Computed values

| crystal | symmetry | case | functional | result |
|---|---|---|---|---|
| VTaRh6 | P4/mmm | - | PET-MAD-S 1.6 (machine-learned potential) | E_form -0.53 eV per atom |
| Ba3Cr2S6 | R-3c | at 600 K | r²SCAN | κL ∥ a (within one 100 nm grain) 0.77 W/m-K; intragrain lattice thermal conductivity along b for a grain size of 100 nm 0.77 W/m-K; lattice thermal conductivity along the c axis within a single 100 nm grain 1.5 W/m-K |
| ZrCuSi2 | P4/nmm | on the lattice of ZrCuGe2 | optB88-vdW | mean density of states in a window of roughly ±0.2 eV centred on EF 0.452 states/eV per atom |
| strontium nitride iodide | #166 | T = 300 K | r²SCAN+rVV10 | lattice heat conductivity 3.4 W/m-K; phonon thermal conductivity of the isotopically pure crystal 3.4 W/m-K; lattice thermal conductivity at a grain size of 100 nm 2.7 W/m-K; lattice thermal diffusivity (D_lat) 2.3 mm²/s; volumetric heat capacity at constant volume 1.47 MJ/(m³ K); heat-capacity-weighted relative anharmonic linewidth (% of phonon frequency) 3.6 |